DFT results

r2SCAN predicts that a (021)-oriented surface of Li3Ti3Ta5Co8Si8 (space group Amm2) (no spin) (remark: may be polar) has a surface energy per unit area of 2.33 J/m².
r2SCAN gives Na2Bi(AsO4)(CO3) (space group P21/m) a 4s-projected electron count per As site in the occupied bands of 0.5, an arsenic 4s band centre (filled states only, valence band top at zero) of -8.25 eV, a 4p-projected electron count per As site in the occupied bands of 1.2, an arsenic 4p band centre (filled states only, valence band top at zero) of -4.69 eV, a 2p-projected electron count per O site in the occupied bands of 4.9 and an oxygen 2p band centre (filled states only, valence band top at zero) of -2.70 eV.